La₂Ag₂In (P4/mbm); DFT (r2SCAN); ⟨q_Bader⟩(La): 1.41 e; ⟨q_Bader⟩(Ag): -1.05 e; ⟨q_Bader⟩(In): -0.72 e
C15 HfMo₂(111)/cubic hafnium oxide (111) Schottky contact; r²SCAN+rVV10 with HSE06 band edges (remark: this method failed a lab check: a barrier's change between two metals on one substrate); Schottky barrier height for electrons: 1.31 eV; Schottky barrier height for holes: 4.12 eV
RhAs₂O₆ (C2/m); hybrid DFT (HSE06); calculated band-gap energy: 2.2 eV
Li₂ReI₆ (P3̄1m); DFT (r2SCAN) (remark: not the ground state; doubtful: it includes the strain energy of another functional's geometry); E_f: -0.8 eV atom⁻¹
Sc2AgAl3 (P-6m2); DFT (r2SCAN); C11: 191 GPa; C12: 59.9 GPa; C13: 52.8 GPa; C33: 118 GPa; C44: 65.9 GPa
TiCu₂Si (P4/mmm); hybrid DFT (HSE06) (remark: doubtful: it relaxed to a cell whose proportions differ from the given one's by over 8%); E_f: -0.3 eV atom⁻¹
Li₂NpGeSe₄ (P2/m); r²SCAN shifted to the HSE06 gap; static refractive index n(0): 3.01; high-frequency dielectric constant: 9.04; n at 589 nm: 3.28; long-wavelength birefringence: 0.374; optical birefringence at 589 nm: 0.355; photon energy at which the direct absorption coefficient reaches 1 μm⁻¹: 1.13 eV
CaSc₂S₃ (P3̄m1); DFT (r2SCAN); average Bader volume per Ca atom: 12.7 Å3; average Bader volume per Sc atom: 11.0 Å3; average Bader volume per S atom: 26.9 Å3
Mg₄Pt₃Zn (I4/mmm); DFT (r2SCAN); density of states at the Fermi level: 0.29 per eV per atom
La₂AuO₄ (Cmce); DFT (r2SCAN); light transmittance τ_v of a 10 nm layer: 82 %; width of the hyperbolic region: 1.14 eV; average interband ε₂ between 800 and 2500 nm: 0.04
Mg₅Te₄S (P3m1); hybrid DFT (HSE06); calculated band-gap energy: 2.5 eV
Cs₄USe₅ (I4); r²SCAN+rVV10; cesium phonon band centre: 58 cm-1; uranium phonon band centre: 117 cm-1; selenium phonon band centre: 114 cm-1
Ni₂SnSb (P6̄m2), +1.5% (112̄0) biaxial strain; PET-OMat-S (machine-learned potential); volume per atom: 18 Å³ per atom
Ba2ZnBi2 (Ibam), O on Bi's site; r²SCAN+rVV10 with HSE06 band edges; (+/-) transition level above the valence band: 0.22 eV; (+/-) transition level below the conduction band: 0.33 eV
BaNi2Si (Pmmn), dilute P solute; DFT (r2SCAN) (remark: it replaces Si); solution enthalpy at the solid solubility limit: 0.59 eV; volume difference relative to the pure host: -3.0 Å³ per solute atom
Ba₃ScP₃ (P2₁/c); hybrid DFT (HSE06); calculated smallest direct band-gap energy E_g,dir: 2.07 eV; calculated energy gap including spin-orbit interaction: 1.99 eV
KMgP (P4/nmm), hole carriers; HSE06 + SOC; thermopower S with 1e+18 carriers/cm³ at room temperature: 635 uV/K; thermopower S with 1e+19 carriers/cm³ at room temperature: 438 uV/K; thermopower S with 1e+20 carriers/cm³ at room temperature: 249 uV/K; thermopower S with 1e+21 carriers/cm³ at room temperature: 88 uV/K
Al₆Si₅ (R3̄c); MACE-MPA-0 (machine-learned potential); lowest optical-branch frequency at the BZ center (negative for an imaginary mode): 65.35 cm-1
NaLa₃SiS₇ (P6₃); DFT (r2SCAN); E_hull: 0.0 meV/atom; cohesive energy: 5.18 eV atom⁻¹; density: 4.16 g/cm^3
Hf₆Sn₂P (P6̄2m); DFT (r2SCAN); volume per atom: 21 Å³ per atom
Mg₂SnO₄ (magnesium orthostannate) (Pbam), lattice parameters set to Cd₂SnO₄ values; HSE06+BSE; n at 589 nm including e–h interaction: 2.011
C₈H₂₀Cl₄Se₂Sn (P2₁/c), 2 GPa; HSE06+D3(BJ); calculated band-gap energy: 3.7 eV
SnF₄ (tin(IV) fluoride) (Cmmm); r²SCAN+rVV10 shifted to the HSE06 gap; refractive index for 589 nm light polarised parallel to the a-axis: 1.49; refractive index n along [010] at λ = 589 nm: 1.58; refractive index at 589 nm for light polarized along c: 1.55
Sn₂SeS (R3̄m); r²SCAN+rVV10; CIELAB lightness L*: 82; a* (CIELAB colour): 0.00; b*: -4; C*_ab: 4